Simulation summary

Crystal	Symmetry	System	Functional	Result
rhombohedral MnCN2	R-3m, No. 166	-	DFT-r2SCAN	electron density of states mass 3.4 m_e; effective density of conduction states at 300 K 1.6e+20 per cm³; distance to the next conduction band of its spin 1.37 eV; hole mass 0.83 m_e; hole density of states mass 1.7 m_e; effective density of valence states at 300 K 5.5e+19 per cm³
triclinic AgS2O6F2	P-1, No. 2	-	r²SCAN+rVV10	hole density of states mass 7.2 m_e; effective density of valence states at 300 K 4.9e+20 per cm³; distance to the next valence band of its spin 0.01 eV
PdBr2	Pa-3	-	BEEF-vdW	theoretical band gap 0.00 eV
NiWO4	P2/c	-	r²SCAN+U	mean spins with what they induce (Ni) 2 μB
hexagonal lanthanum aluminum carbide LaAl3C3	P63mc, No. 186	elements: metals	DFT-r2SCAN	energy of the cheapest swap of two unlike atoms 2.94 eV
CsCP	R3m	-	DFT (LDA)	volume 35.9 Å³ per atom
monoclinic C15H12FN3O	P21, No. 4	-	r²SCAN+rVV10 shifted to the HSE06 gap	refractive index at 589 nm (at 29° from c) 1.79; refractive index at 589 nm (along b) 1.90; refractive index at 589 nm (at 29° from a) 1.92
trigonal Ge2P2Te5	P-3m1, No. 164	-	rVV10	volume 27.7 Å³ per atom
tetragonal lanthanum nickel bismuth antimonide La2Ni4BiSb3	P-4m2, No. 115	-	DFT-r2SCAN	absorption of a small sphere in water (400 to 700 nm) 17 μm²/μm³; absorption of a small sphere in water (700 to 1350 nm) 7.2 μm²/μm³
tetragonal iridium aluminum oxide IrAlO4	I41md, No. 109	uniaxial strain ∥ [110]: +2%	DFT-PBEsol	density of states within about 0.4 eV of the Fermi level 0.346 states/eV per atom; energy relative to the unstrained cell 1.863 meV/atom; uniaxial stress, positive in tension 3.278 GPa
orthorhombic intermetallic Pd3Au2Ga	Cmmm, No. 65	-	DFT-r2SCAN	states at the Fermi level per eV per atom of its element (Pd 4d) 0.19; states at the Fermi level per eV per atom of its element (Au 5d) 0.087; states at the Fermi level per eV per atom of its element (Ga 4s) 0.049; states at the Fermi level per eV per atom of its element (Ga 4p) 0.32
VRuAuZn	F-43m	-	DFT-r2SCAN	density of states within about 0.2 eV of the Fermi level 0.725 states/eV per atom; mean Fermi velocity 2.392 10⁵ m/s; spin polarisation near the Fermi level 61.47 %; largest spin moment on one atom 1.774 μB